Ni2Au2In [P4/mbm]
functional: DFT (r2SCAN)
unscreened plasma energy of free electrons: 3.99 eV
least unscreened plasma energy over polarisations: 3.81 eV
lowest plasmon: 10.86 eV
plasmonic quality −ε1/ε2 at 633 nm: 0.15
sunlight absorbed by an opaque piece: 41 %
daylight through a 10 nm film: 25 %

RhAu4 [I4/m]
functional: DFT (r2SCAN)
unscreened plasma energy of free electrons: 4.36 eV
least unscreened plasma energy over polarisations: 4.15 eV
lowest plasmon: 22.72 eV
plasmonic quality −ε1/ε2 at 633 nm: 0.23
sunlight absorbed by an opaque piece: 38 %
daylight through a 10 nm film: 17 %

LaYNiPd [Amm2]
functional: DFT (r2SCAN)
unscreened plasma energy of free electrons: 4.12 eV
least unscreened plasma energy over polarisations: 3.25 eV
lowest plasmon: 11.35 eV
plasmonic quality −ε1/ε2 at 633 nm: 0.04
sunlight absorbed by an opaque piece: 44 %
daylight through a 10 nm film: 28 %

Pd3In2P [Cmcm]
functional: DFT (r2SCAN)
unscreened plasma energy of free electrons: 4.64 eV
least unscreened plasma energy over polarisations: 4.19 eV
lowest plasmon: 11.22 eV
plasmonic quality −ε1/ε2 at 633 nm: 0.24
sunlight absorbed by an opaque piece: 40 %
daylight through a 10 nm film: 30 %